Cu3PS2Se2 (space group Pmn2_1) by r2SCAN meta-GGA (remark: signs depend on the cell's orientation) -> ions' part of the Pockels coefficient (r33) 0.42 pm/V, ions' part of the Pockels coefficient (r23) -0.37 pm/V, ions' part of the Pockels coefficient (r13) -0.68 pm/V, ions' part of the Pockels coefficient (r42) 0.02 pm/V, ions' part of the Pockels coefficient (r51) -0.34 pm/V
CdMg2S2Se (space group Cmc2_1) by r2SCAN and r2SCAN+rVV10 (remark: signs depend on the cell's orientation) -> ions' part of the Pockels coefficient (r42) 0.11 pm/V, ions' part of the Pockels coefficient (r23) 0.03 pm/V, ions' part of the Pockels coefficient (r33) 0.38 pm/V, ions' part of the Pockels coefficient (r51) -0.05 pm/V, ions' part of the Pockels coefficient (r13) -0.10 pm/V
GeIO6Rb (space group P312) by r2SCAN meta-GGA (remark: signs depend on the cell's orientation) -> ions' part of the Pockels coefficient (r22) 0.07 pm/V, ions' part of the Pockels coefficient (r41) 0.07 pm/V
BaGeSe2 (space group Pmc21) by r2SCAN and r2SCAN+rVV10 (remark: signs depend on the cell's orientation) -> ions' part of the Pockels coefficient (r51) 2.83 pm/V, ions' part of the Pockels coefficient (r13) 1.07 pm/V, ions' part of the Pockels coefficient (r33) 1.24 pm/V, ions' part of the Pockels coefficient (r42) 0.51 pm/V, ions' part of the Pockels coefficient (r23) -0.06 pm/V